{"compound": "MgMn3Mo4O16", "space_group": "Cm", "method": "r²SCAN+U", "unit cell volume (48 atoms) [Å³]": 678.7}
{"compound": "Ga2Mo3ZrC2", "space_group": "P3m1, no. 156", "method": "SevenNet-l3i5 (machine-learned potential)", "unit cell volume [Å³]": 114.7, "number of atoms in the cell": 8, "volume per atom [Å³]": 14.33}
{"compound": "B2 RhY", "method": "DFT (PBEsol)", "unit cell volume (2 atoms) [Å³]": 38.73}
{"compound": "AcAlF6", "space_group": "P4/nmm", "method": "r²SCAN+rVV10", "unit cell volume [Å³]": 234.7, "number of atoms in the cell": 16}
{"compound": "Pd12MnZr3", "space_group": "P4/mmm, no. 123", "method": "DFT (r2SCAN)", "unit cell volume (Z = 1) [Å³]": 251.7}
{"compound": "AlMgY3", "space_group": "Cmcm, no. 63", "method": "DFT (r2SCAN)", "unit cell volume [Å³]": 539.4, "number of atoms in the cell": 20}
{"compound": "AlGaIn2As3N", "space_group": "Pm, no. 6", "method": "DFT-LDA", "unit cell volume [Å³]": 170.2, "number of atoms in the cell": 8}
{"compound": "A15 trimolybdenum silicide", "method": "DFT (PBEsol)", "unit cell volume (8 atoms) [Å³]": 114.9, "volume per atom [Å³]": 14.36}